We ran DFT-r2SCAN on the complex formed by a sulfur atom occupying an oxygen lattice site and a beryllium atom occupying a gallium lattice site ($\mathrm{S_{O}}$–$\mathrm{Be_{Ga}}$) in monoclinic gallia and found that its charge-state transition level (3+/+) referenced to the VBM is 0.83 eV and its charge-state transition level (+/−) referenced to the VBM is 1.17 eV.

We ran DFT-HSE06 on a tellurium interstitial ($\mathrm{Te_{i}}$) in chalcopyrite silver aluminium telluride and found that its charge-state transition level (2+/+) referenced to the VBM is 0.12 eV, its charge-state transition level (2+/+) under the CBM is 2.00 eV, its charge-state transition level (+/0) referenced to the VBM is 0.21 eV, its charge-state transition level (+/0) under the CBM is 1.90 eV, its charge-state transition level (0/2−) referenced to the VBM is 1.84 eV and its charge-state transition level (0/2−) under the CBM is 0.27 eV.

We ran DFT-HSE06 on barium on the sodium site ($\mathrm{Ba_{Na}}$) in NaBaP$_{3}$O$_{9}$ (P2$_{1}$2$_{1}$2$_{1}$) and found that its charge-state transition level (+/−) referenced to the VBM is 5.34 eV and its charge-state transition level (+/−) under the CBM is 2.11 eV.

When the complex formed by fluorine at an interstitial site and a phosphorus atom occupying a silicon lattice site ($\mathrm{F_{i}}$–$\mathrm{P_{Si}}$) in quartz (silicon dioxide) (P3$_{2}$21) is calculated with DFT-HSE06 (remark: P_Si–F_i(0) is lower with its parts further apart), the charge-state transition level (+/0) referenced to the VBM is 0.95 eV and the charge-state transition level (+/0) under the CBM is 6.83 eV.

We ran r²SCAN with HSE06 band edges on Nb on Si's site in Zn2Si2As3P (C2) and found that its charge-state transition level (+/0) referenced to the VBM is 0.52 eV, its charge-state transition level (+/0) under the CBM is 1.27 eV, its charge-state transition level (0/−) referenced to the VBM is 1.25 eV and its charge-state transition level (0/−) under the CBM is 0.54 eV.

When the complex formed by hydrogen at an interstitial site and a fluorine atom occupying an oxygen lattice site ($\mathrm{H_{i}}$–$\mathrm{F_{O}}$) in zircon-type hafnium orthosilicate is calculated with PBE0 (remark: the host may rearrange around F_O–H_i(-2)), the charge-state transition level (0/2−) referenced to the VBM is 6.73 eV.

We ran PBE0 on a carbon atom occupying an oxygen lattice site ($\mathrm{C_{O}}$) in monoclinic hafnium dioxide (P2$_{1}$/c) (remark: the host may rearrange around C_O(+6); C_O(+6) may not be converged) and found that its charge-state transition level (6+/4+) referenced to the VBM is 2.44 eV.

When a boron interstitial ($\mathrm{B_{i}}$) in Al$_{4}$B$_{6}$O$_{15}$ (R3) is calculated with DD-RSH-CAM (remark: further charges may be stable), the charge-state transition level (3+/+) referenced to the VBM is 4.23 eV, the charge-state transition level (3+/+) under the CBM is 6.20 eV, the charge-state transition level (0/−) referenced to the VBM is 6.91 eV and the charge-state transition level (0/−) under the CBM is 3.52 eV.

When a cobalt atom occupying a copper lattice site ($\mathrm{Co_{Cu}}$) in CuInSeS (Cc) is calculated with r²SCAN with HSE06 band edges (remark: further charges may be stable), the charge-state transition level (+/0) referenced to the VBM is 0.93 eV and the charge-state transition level (+/0) under the CBM is 0.07 eV.

When Sb on Sn's site in Sn(SO3)2 (P21/c) is calculated with DFT-HSE06, the charge-state transition level (+/−) referenced to the VBM is 2.35 eV and the charge-state transition level (+/−) under the CBM is 2.03 eV.

When a lithium atom occupying a magnesium lattice site ($\mathrm{Li_{Mg}}$) in wurtzite-derived magnesium germanium nitride is calculated with r²SCAN with HSE06 band edges (remark: further charges may be stable), the charge-state transition level (0/−) referenced to the VBM is 1.03 eV and the charge-state transition level (0/−) under the CBM is 3.11 eV.

We ran r²SCAN+rVV10 with HSE06 band edges on Ba on Y's site in BaY2Te4 (Pnma) (site 4c at 0.06 0.25 0.39) and found that its charge-state transition level (0/−) referenced to the VBM is 0.03 eV and its charge-state transition level (0/−) under the CBM is 1.38 eV.

We ran r²SCAN with HSE06 band edges on a sulfur interstitial ($\mathrm{S_{i}}$) in cubic zirconium oxysulfide and found that its charge-state transition level (2+/0) referenced to the VBM is 0.71 eV, its charge-state transition level (2+/0) under the CBM is 2.83 eV, its charge-state transition level (0/2−) referenced to the VBM is 2.90 eV and its charge-state transition level (0/2−) under the CBM is 0.64 eV.

When Ag vacancy in chalcopyrite AgGaSe2 (I-42d) is calculated with r²SCAN+rVV10 with HSE06 band edges, the charge-state transition level (0/−) referenced to the VBM is 0.05 eV and the charge-state transition level (0/−) under the CBM is 1.39 eV.

We ran DFT-HSE06 on a titanium atom occupying a niobium lattice site ($\mathrm{Ti_{Nb}}$) in Ba$_{4}$Nb$_{2}$O$_{9}$ (P6$_{3}$/m) and found that its charge-state transition level (+/−) referenced to the VBM is 1.50 eV and its charge-state transition level (+/−) under the CBM is 3.65 eV.

When a lithium atom occupying a mercury lattice site ($\mathrm{Li_{Hg}}$) in HgZn$_{3}$Te$_{4}$ (Pmn2$_{1}$) is calculated with DD-RSH-CAM, the charge-state transition level (0/−) referenced to the VBM is 0.05 eV and the charge-state transition level (0/−) under the CBM is 1.99 eV.

We ran DD-RSH-CAM on a lithium atom occupying a magnesium lattice site ($\mathrm{Li_{Mg}}$) in MgAu$_{2}$F$_{8}$ (P2$_{1}$/c) (remark: further charges may be stable) and found that its charge-state transition level (0/−) referenced to the VBM is 2.38 eV and its charge-state transition level (0/−) under the CBM is 5.36 eV.

When Li on Zn's site in AgZnInTe3 (Cm) is calculated with DFT-HSE06, the charge-state transition level (0/−) referenced to the VBM is 0.03 eV and the charge-state transition level (0/−) under the CBM is 0.99 eV.

We ran r²SCAN+rVV10 with HSE06 band edges on Br on Se's site in La4N2Se3 (C2/c) (site 8f at 0.12 0.13 0.54) (remark: further charges may be stable) and found that its charge-state transition level (+/0) referenced to the VBM is 2.35 eV and its charge-state transition level (+/0) under the CBM is 0.04 eV.

When a sulfur-site vacancy ($\mathrm{V_{S}}$) in HfP$_{2}$S$_{6}$ (Fdd2) (Wyck. 16b, frac. coords. 0.01 0.22 0.99) is calculated with r²SCAN+rVV10 with HSE06 band edges (remark: further charges may be stable; From another starting structure this defect rearranged the whole cell, so a lower form exists, its energies are upper limits, and its levels may be wrong), the charge-state transition level (+/0) referenced to the VBM is 0.17 eV and the charge-state transition level (+/0) under the CBM is 3.07 eV.

We ran DD-RSH-CAM on Cl on O's site in AuSeO3 (P-1) (site 2i at 0.39 0.06 0.82) and found that its charge-state transition level (+/0) referenced to the VBM is 1.64 eV and its charge-state transition level (+/0) under the CBM is 1.53 eV.

When a mercury-site vacancy ($\mathrm{V_{Hg}}$) in HgCd$_{3}$Se$_{4}$ (P-43m) is calculated with DFT-HSE06 (remark: further charges may be stable), the charge-state transition level (2+/0) referenced to the VBM is 0.48 eV, the charge-state transition level (2+/0) under the CBM is 0.58 eV, the charge-state transition level (0/2−) referenced to the VBM is 0.55 eV and the charge-state transition level (0/2−) under the CBM is 0.52 eV.

We ran DFT-HSE06 on Cl on O's site in TeO3 (R-3c) (remark: further charges may be stable) and found that its charge-state transition level (+/0) referenced to the VBM is 2.89 eV and its charge-state transition level (+/0) under the CBM is 0.04 eV.

We ran DFT-HSE06 on a chlorine atom occupying an oxygen lattice site ($\mathrm{Cl_{O}}$) in La$_{3}$AlO$_{6}$ (Cmc2$_{1}$) (4a site at (0, 0.45, 0.69)) (remark: further charges may be stable) and found that its charge-state transition level (+/−) referenced to the VBM is 4.98 eV and its charge-state transition level (+/−) under the CBM is 0.82 eV.

When aluminum on the lanthanum site ($\mathrm{Al_{La}}$) in a-LaAlO$_{3}$ (site average) is calculated with DFT-HSE06 (remark: this method failed its lab check; a learned potential made the glass; the carrier often lies away from the defect), the charge-state transition level (+/0) referenced to the VBM is 0.93 eV, the charge-state transition level (+/0) under the CBM is 4.34 eV, the charge-state transition level (0/−) referenced to the VBM is 4.89 eV and the charge-state transition level (0/−) under the CBM is 0.38 eV.

We ran DFT-HSE06 on an aluminum-site vacancy ($\mathrm{V_{Al}}$) in InAl$_{7}$N$_{8}$ (Cm) (2a site at (0.09, 0, 0.67)) and found that its charge-state transition level (2−/3−) referenced to the VBM is 2.58 eV and its charge-state transition level (2−/3−) under the CBM is 1.97 eV.

We ran r²SCAN+rVV10 with HSE06 band edges on a sulfur-site vacancy ($\mathrm{V_{S}}$) in Li$_{3}$TlTiS$_{4}$ (P-43m) (remark: further charges may be stable) and found that its charge-state transition level (2+/+) referenced to the VBM is 0.68 eV, its charge-state transition level (2+/+) under the CBM is 2.93 eV, its charge-state transition level (+/0) referenced to the VBM is 2.61 eV and its charge-state transition level (+/0) under the CBM is 0.99 eV.

We ran r²SCAN with HSE06 band edges on an oxygen-site vacancy ($\mathrm{V_{O}}$) in 2H delafossite YCuO$_{2}$ (remark: further charges may be stable) and found that its charge-state transition level (2+/+) referenced to the VBM is 0.97 eV, its charge-state transition level (2+/+) under the CBM is 2.98 eV, its charge-state transition level (+/0) referenced to the VBM is 1.33 eV and its charge-state transition level (+/0) under the CBM is 2.61 eV.

We ran r²SCAN with HSE06 band edges on a sulfur interstitial ($\mathrm{S_{i}}$) in strontium thioaluminate (Fddd) and found that its charge-state transition level (2+/+) referenced to the VBM is 0.56 eV, its charge-state transition level (2+/+) under the CBM is 4.25 eV, its charge-state transition level (+/0) referenced to the VBM is 0.73 eV, its charge-state transition level (+/0) under the CBM is 4.08 eV, its charge-state transition level (0/2−) referenced to the VBM is 2.60 eV and its charge-state transition level (0/2−) under the CBM is 2.22 eV.

When hydrogen at an interstitial site ($\mathrm{H_{i}}$) in strontium hexafluorozirconate (Cmme) is calculated with DD-RSH-CAM, the charge-state transition level (+/−) referenced to the VBM is 8.86 eV and the charge-state transition level (+/−) under the CBM is 3.72 eV.

We ran r²SCAN with HSE06 band edges on Mg on Ga's site in AgCd2GaS4 (I-42m) (remark: further charges may be stable) and found that its charge-state transition level (0/−) referenced to the VBM is 0.20 eV and its charge-state transition level (0/−) under the CBM is 1.90 eV.

We ran DFT-HSE06 on a nitrogen atom occupying a selenium lattice site ($\mathrm{N_{Se}}$) in CuAl$_{3}$P$_{2}$Se$_{2}$ (P-4m2) (remark: further charges may be stable) and found that its charge-state transition level (0/−) referenced to the VBM is 0.58 eV and its charge-state transition level (0/−) under the CBM is 1.33 eV.